compound, space group, functional, result
tetragonal AgAuIn intermetallic, I4mm, DFT-r2SCAN, partial DOS of Ag 4d states at E_F per eV and Ag atom 0.050; partial DOS of Au 5d states at E_F per eV and Au atom 0.070; partial DOS of In 5s states at E_F per eV and In atom 0.14; partial DOS of In 5p states at E_F per eV and In atom 0.36
hexagonal La6PtGa2 intermetallic, P-62m, DFT-r2SCAN, partial DOS of La 5d states at E_F per eV and La atom 0.71; partial DOS of La 4f states at E_F per eV and La atom 0.086; partial DOS of Pt 5d states at E_F per eV and Pt atom 0.15; partial DOS of Ga 4s states at E_F per eV and Ga atom 0.011; partial DOS of Ga 4p states at E_F per eV and Ga atom 0.24
MgAg4Sb2, R-3m, DFT-r2SCAN, partial DOS of Ag 4d states at E_F per eV and Ag atom 0.039; partial DOS of Sb 5s states at E_F per eV and Sb atom 0.014; partial DOS of Sb 5p states at E_F per eV and Sb atom 0.45
tetragonal iridium copper germanide IrCuGe4, I4/mcm, DFT-r2SCAN, partial DOS of Ir 5d states at E_F per eV and Ir atom 0.16; partial DOS of Cu 3d states at E_F per eV and Cu atom 0.044; partial DOS of Ge 4s states at E_F per eV and Ge atom 0.043; partial DOS of Ge 4p states at E_F per eV and Ge atom 0.11